| Compound | Symmetry | System | Theory | Remark | Result |
|---|---|---|---|---|---|
| trigonal TaSiC$_{2}$ | P3m1 | - | r2SCAN | - | orientation-averaged ρλ product 14.52 10⁻¹⁶ Ω m²; bulk resistivity × MFP, basal plane 14.28 10⁻¹⁶ Ω m²; ρλ along the c-axis 15.02 10⁻¹⁶ Ω m²; Poisson's ratio (Hill) 0.273; longitudinal acoustic velocity (polycrystalline average) 6.748 km s⁻¹; S-wave velocity of the polycrystalline material 3.772 km s⁻¹ |
| hexagonal NiSe | P63/mmc | - | PBEsol | - | orientation-averaged ρλ product 8.306 10⁻¹⁶ Ω m²; bulk resistivity × MFP, basal plane 10.61 10⁻¹⁶ Ω m²; ρλ along the c-axis 5.791 10⁻¹⁶ Ω m²; Poisson's ratio (Hill) 0.398; longitudinal acoustic velocity (polycrystalline average) 4.791 km s⁻¹; S-wave velocity of the polycrystalline material 1.972 km s⁻¹ |
| tetragonal intermetallic TaRuNiAl | P4mm | - | PBEsol | - | orientation-averaged ρλ product 8.907 10⁻¹⁶ Ω m²; bulk resistivity × MFP, basal plane 8.301 10⁻¹⁶ Ω m²; ρλ along the c-axis 10.43 10⁻¹⁶ Ω m²; Poisson's ratio (Hill) 0.364; longitudinal acoustic velocity (polycrystalline average) 5.151 km s⁻¹; S-wave velocity of the polycrystalline material 2.384 km s⁻¹ |
| tetragonal zirconium vanadium boride (ZrVB$_{2}$) | P4/mmm | - | PBEsol | - | orientation-averaged ρλ product 9.403 10⁻¹⁶ Ω m²; bulk resistivity × MFP, basal plane 9.573 10⁻¹⁶ Ω m²; ρλ along the c-axis 9.081 10⁻¹⁶ Ω m²; Poisson's ratio (Hill) 0.253; longitudinal acoustic velocity (polycrystalline average) 7.748 km s⁻¹; S-wave velocity of the polycrystalline material 4.454 km s⁻¹ |
| rhombohedral titanium molybdenum nitride (TiMoN) | R3m | - | PBEsol | - | orientation-averaged ρλ product 11.29 10⁻¹⁶ Ω m²; bulk resistivity × MFP, basal plane 11.36 10⁻¹⁶ Ω m²; ρλ along the c-axis 11.16 10⁻¹⁶ Ω m²; Poisson's ratio (Hill) 0.384 |
| trigonal intermetallic TiW$_{2}$ | P-3m1 | - | r2SCAN | - | orientation-averaged ρλ product 7.203 10⁻¹⁶ Ω m²; bulk resistivity × MFP, basal plane 7.014 10⁻¹⁶ Ω m²; ρλ along the c-axis 7.614 10⁻¹⁶ Ω m²; Poisson's ratio (Hill) 0.337; longitudinal acoustic velocity (polycrystalline average) 4.963 km s⁻¹; S-wave velocity of the polycrystalline material 2.463 km s⁻¹ |
| tetragonal intermetallic CuRhAl$_{2}$ | P4/mmm | - | PBEsol | - | orientation-averaged ρλ product 9.389 10⁻¹⁶ Ω m²; bulk resistivity × MFP, basal plane 8.148 10⁻¹⁶ Ω m²; ρλ along the c-axis 13.50 10⁻¹⁶ Ω m²; Poisson's ratio (Hill) 0.342; longitudinal acoustic velocity (polycrystalline average) 6.007 km s⁻¹; S-wave velocity of the polycrystalline material 2.946 km s⁻¹ |
| cubic intermetallic Li$_{3}$Au | Fm-3m | uniaxial strain ε = +3% along [001] | PBEsol | doubtful: the differences between the cells may be largely numerical noise or rounding | orientation-averaged ρλ product 11.86 10⁻¹⁶ Ω m²; bulk resistivity × MFP, basal plane 11.85 10⁻¹⁶ Ω m²; ρλ along the c-axis 11.88 10⁻¹⁶ Ω m² |
| tetragonal intermetallic NbRuRhAl | P4mm | - | PBEsol | - | orientation-averaged ρλ product 10.42 10⁻¹⁶ Ω m²; bulk resistivity × MFP, basal plane 9.946 10⁻¹⁶ Ω m²; ρλ along the c-axis 11.52 10⁻¹⁶ Ω m²; Poisson's ratio (Hill) 0.321; longitudinal acoustic velocity (polycrystalline average) 6.129 km s⁻¹; S-wave velocity of the polycrystalline material 3.149 km s⁻¹ |
| HfNbB2 | R-3m | - | PBEsol | - | orientation-averaged ρλ product 9.550 10⁻¹⁶ Ω m²; bulk resistivity × MFP, basal plane 9.512 10⁻¹⁶ Ω m²; ρλ along the c-axis 9.627 10⁻¹⁶ Ω m²; Poisson's ratio (Hill) 0.253; longitudinal acoustic velocity (polycrystalline average) 6.313 km s⁻¹; S-wave velocity of the polycrystalline material 3.632 km s⁻¹ |
| trigonal tantalum tungsten carbide (TaWC) | P3m1 | - | PBEsol | - | orientation-averaged ρλ product 11.01 10⁻¹⁶ Ω m²; bulk resistivity × MFP, basal plane 11.61 10⁻¹⁶ Ω m²; ρλ along the c-axis 9.970 10⁻¹⁶ Ω m²; Poisson's ratio (Hill) 0.257; longitudinal acoustic velocity (polycrystalline average) 5.753 km s⁻¹; S-wave velocity of the polycrystalline material 3.290 km s⁻¹ |
| NbRu2Al | P4/mmm | - | PBEsol | - | orientation-averaged ρλ product 27.91 10⁻¹⁶ Ω m²; bulk resistivity × MFP, basal plane 36.99 10⁻¹⁶ Ω m²; ρλ along the c-axis 18.72 10⁻¹⁶ Ω m²; Poisson's ratio (Hill) 0.287; longitudinal acoustic velocity (polycrystalline average) 6.629 km s⁻¹; S-wave velocity of the polycrystalline material 3.624 km s⁻¹ |
| tetragonal ordered Ta$_{0.5}$Nb$_{0.5}$C | P4/mmm | - | PBEsol | - | orientation-averaged ρλ product 7.159 10⁻¹⁶ Ω m²; bulk resistivity × MFP, basal plane 7.191 10⁻¹⁶ Ω m²; ρλ along the c-axis 7.097 10⁻¹⁶ Ω m²; Poisson's ratio (Hill) 0.240; longitudinal acoustic velocity (polycrystalline average) 7.371 km s⁻¹; S-wave velocity of the polycrystalline material 4.309 km s⁻¹ |
| tetragonal intermetallic Ta$_{2}$RuCu | I4/mmm | - | PBEsol | - | orientation-averaged ρλ product 8.080 10⁻¹⁶ Ω m²; bulk resistivity × MFP, basal plane 8.086 10⁻¹⁶ Ω m²; ρλ along the c-axis 8.068 10⁻¹⁶ Ω m²; Poisson's ratio (Hill) 0.382 |
| hexagonal niobium arsenide (NbAs) | P6$_{3}$/mmc | - | r2SCAN | - | orientation-averaged ρλ product 24.74 10⁻¹⁶ Ω m²; bulk resistivity × MFP, basal plane 24.87 10⁻¹⁶ Ω m²; ρλ along the c-axis 24.48 10⁻¹⁶ Ω m²; Poisson's ratio (Hill) 0.326; longitudinal acoustic velocity (polycrystalline average) 5.524 km s⁻¹; S-wave velocity of the polycrystalline material 2.808 km s⁻¹ |
| rhombohedral yttrium boride (Y$_{2}$B) | R-3m | - | r2SCAN | doubtful | orientation-averaged ρλ product 16.52 10⁻¹⁶ Ω m² |
| HfMoN2 | P-6m2 | - | PBEsol | - | orientation-averaged ρλ product 31.75 10⁻¹⁶ Ω m²; bulk resistivity × MFP, basal plane 23.67 10⁻¹⁶ Ω m²; ρλ along the c-axis 100.0 10⁻¹⁶ Ω m²; Poisson's ratio (Hill) 0.240; longitudinal acoustic velocity (polycrystalline average) 6.977 km s⁻¹; S-wave velocity of the polycrystalline material 4.080 km s⁻¹ |
| trigonal HfTiCAs | P3m1 | - | PBEsol | - | orientation-averaged ρλ product 11.13 10⁻¹⁶ Ω m²; bulk resistivity × MFP, basal plane 9.410 10⁻¹⁶ Ω m²; ρλ along the c-axis 17.53 10⁻¹⁶ Ω m²; Poisson's ratio (Hill) 0.423; longitudinal acoustic velocity (polycrystalline average) 4.715 km s⁻¹; S-wave velocity of the polycrystalline material 1.726 km s⁻¹ |
| NiAgAl | I4mm | - | PBEsol | - | orientation-averaged ρλ product 8.819 10⁻¹⁶ Ω m²; bulk resistivity × MFP, basal plane 7.834 10⁻¹⁶ Ω m²; ρλ along the c-axis 11.78 10⁻¹⁶ Ω m²; Poisson's ratio (Hill) 0.349 |
| rhombohedral Sb | R-3m | +1% biaxial strain in the (10-10) plane | PBE | - | orientation-averaged ρλ product 96.23 10⁻¹⁶ Ω m²; E$_{strained}$ − E$_{unstrained}$ 1.212 meV/atom; mean biaxial stress (tension positive) 0.578 GPa |
| TiAgCuRu | P4mm | - | PBEsol | - | orientation-averaged ρλ product 21.30 10⁻¹⁶ Ω m²; bulk resistivity × MFP, basal plane 22.35 10⁻¹⁶ Ω m²; ρλ along the c-axis 19.46 10⁻¹⁶ Ω m²; Poisson's ratio (Hill) 0.336; longitudinal acoustic velocity (polycrystalline average) 5.221 km s⁻¹; S-wave velocity of the polycrystalline material 2.595 km s⁻¹ |
| tetragonal intermetallic Ti$_{2}$CuGa | I4/mmm | keeping the Ti$_{2}$CuAl lattice | PBEsol | - | orientation-averaged ρλ product 6.742 10⁻¹⁶ Ω m²; bulk resistivity × MFP, basal plane 5.709 10⁻¹⁶ Ω m²; ρλ along the c-axis 10.56 10⁻¹⁶ Ω m² |
| RuCu2Al | Fm-3m | - | PBEsol | - | orientation-averaged ρλ product 9.715 10⁻¹⁶ Ω m² |
| tetragonal titanium indium nitride (TiInN$_{2}$) | P4/mmm | superlattice, 1/1 stacking | PBEsol | - | orientation-averaged ρλ product 10.72 10⁻¹⁶ Ω m²; bulk resistivity × MFP, basal plane 9.798 10⁻¹⁶ Ω m²; ρλ along the c-axis 13.21 10⁻¹⁶ Ω m²; Poisson's ratio (Hill) 0.288; longitudinal acoustic velocity (polycrystalline average) 7.075 km s⁻¹; S-wave velocity of the polycrystalline material 3.859 km s⁻¹ |